First-principles data

When GaBP2 (space group P3m1) is calculated with DFT-LDA, the lowest optical phonon at the zone centre (negative if imaginary) is 111.9 cm⁻¹.
We ran r2SCAN+rVV10 on LiLuO2 (space group I4_1/amd) and found that its theoretical smallest direct gap is 4.656 eV.
When SnSiO4 (space group I4_1/a) is calculated with DFT (r2SCAN), the magnetic moment is 0.00 μB/atom.
When WAs2 (space group P6_3/mmc) is calculated with DFT (PBE), the lowest optical phonon at the zone centre (negative if imaginary) is 47.43 cm⁻¹.
When AcBeSi (space group P6_3/mmc) is calculated with DFT (r2SCAN), the magnetic moment is 0.20 μB/atom.
We ran GFN1-xTB (tight binding) on 2H-SiC (space group P6_3mc) (at 6 GPa) and found that its theoretical band gap is 2.64 eV. In experiments on SiC (2H, P63mc) at ambient pressure, the band gap is 3.3 eV (298 K, indirect, approximate).
When Al4As3Sb (space group I-42m) is calculated with DFT (PBEsol) (remark: without LO-TO splitting), the highest zone-center phonon is 368 cm-1.
We ran DFT (PBE) on Li2FeN (space group P6/mmm) and found that its volume is 10.7 Å³/atom.
When ThIr3P (space group I4mm) is calculated with DFT (r2SCAN), the density is 16.09 g/cm³, the cohesive energy is 7.13 eV/atom and the states at Fermi level is 0.579 per eV per atom.
We ran DFT (r2SCAN) on Fe3Pd (space group R-3m) and found that its formation energy is 0.00 eV/atom.
We ran r2SCAN+rVV10 on BaLaAgBr6 (space group P-6) and found that its static dielectric constant is 10.5.
When zinc-blende InP (space group F-43m) is calculated with DFT (PBE), the electron effective mass is 0.05 m_e. As measured, InP (F-43m) has an electron mass of 0.077 m_e (zincblende, 300 K).